First-principles data

Within AM05, FeO6Pb2W (Fm-3m, no. 225) is found to have a cell volume (40 atoms) of 503.8 Å³ and a volume per atom of 12.59 Å³.
lanthanum hydroxycarbonate (La(CO3)(OH)) (Imm2, no. 44) was studied in r2SCAN+rVV10, where its unit cell volume (14 atoms) equals 166.3 Å³ and its volume per atom equals 11.88 Å³.
Within r2SCAN+rVV10, rock-salt CdTe (Fm-3m) is found to have a unit cell volume (8 atoms) of 221.4 Å³.
Ag3Ba2LiSn4 (P-4m2, no. 115) was studied in PBEsol, where its unit cell volume equals 258.2 Å³, its number of formula units Z equals 1 and its volume per atom equals 25.82 Å³.
Within HSEsol, Ba2NiPtSb2 (P-6m2, no. 187) is found to have a conventional cell volume (6 atoms) of 168.6 Å³.
Within r2SCAN, AlCaPd4 (P4/mmm, no. 123) is found to have a unit-cell volume of 193.6 Å³, a number of formula units Z of 2 and a volume per atom of 16.13 Å³.
Au4MnTi (Cmmm, no. 65) was studied in HSE06, where its volume of the conventional unit cell equals 203.0 Å³ and its number of atoms in the cell equals 12.
Ag6Au5Zn (Immm, no. 71) was studied in r2SCAN, where its unit cell volume (24 atoms) equals 410.6 Å³.
CFe2NiZn (P4/mmm, no. 123) was studied in HSE06 (remark: doubtful), where its unit-cell volume (Z = 1) equals 56.79 Å³.
Within PBE+D3(BJ), sodium triselenide (Na2Se3) (Cmc2_1, no. 36) is found to have a unit cell volume of 475.1 Å³, a number of formula units Z of 4 and a volume per atom of 23.76 Å³.
Within RPBE, BrCsI2Pb (Pnma, no. 62) is found to have a cell volume of 1024 Å³ and a number of formula units Z of 4.
Within PET-OMAD-S (machine-learned potential), BiInPd2Zr2 (I-42d, no. 122) is found to have a conventional cell volume (Z = 4) of 516.4 Å³.
O7V2Yb2 pyrochlore was studied in r2SCAN, where its unit cell volume (88 atoms) equals 979.4 Å³.
half-Heusler niobium iron antimonide was studied in r2SCAN, where its unit cell volume equals 209.3 Å³ and its number of atoms in the cell equals 12.
HgS6Te2Zn7 (P3m1, no. 156) was studied in Stillinger-Weber (force field), where its unit cell volume equals 364.2 Å³ and its number of formula units Z equals 1.
Within r2SCAN, Si2Sn (P2/m, no. 10) is found to have a conventional cell volume of 295.7 Å³ and a number of atoms in the cell of 12.